Compound, Symmetry, Theory, Result
Hf2SnS6, P-3m1, rVV10, cell volume 207.3 Å³; number of atoms in the cell 9
Li2TaNbO6, Amm2, MACE-MPA-0 (machine-learned potential), cell volume 293.8 Å³; number of formula units Z 2
SrO2 (strontium peroxide), I4/mmm, RPBE, cell volume 92.28 Å³; number of formula units Z 2; volume per atom 15.38 Å³
WCu8, I4/mmm, PET-OMat-S (machine-learned potential), cell volume (Z = 2) 224.4 Å³
ordered Cd0.2Zn0.8S0.2Se0.8, Imm2, Stillinger-Weber (force field), cell volume 463.0 Å³; number of atoms in the cell 20; volume per atom 23.15 Å³
BaNd2ZnS5, I4/mcm, DFT-PBE, cell volume 856.8 Å³; number of atoms in the cell 36; volume per atom 23.80 Å³
BaZrS3 (barium zirconium sulfide), Cmmm, PET-OMat-S (machine-learned potential), cell volume (20 atoms) 517.0 Å³; volume per atom 25.85 Å³
O3-NaVS2, R-3m, DFT-r2SCAN, "cell volume (hexagonal axes, 12 atoms) 217.0 Å³"
CoAuSn8, C222, SevenNet-l3i5 (machine-learned potential), cell volume (Z = 2) 490.6 Å³; volume per atom 24.53 Å³
BaAu2Cu3, P6/mmm, SG4, cell volume 110.8 Å³; number of atoms in the cell 6
Ti2AuAg3, P4mm, r2SCAN+rVV10, cell volume (Z = 1) 100.1 Å³; volume per atom 16.69 Å³
Li2Mn3I8, R-3m, r2SCAN+rVV10, cell volume (hexagonal axes) 1279 Å³; number of atoms in the cell 39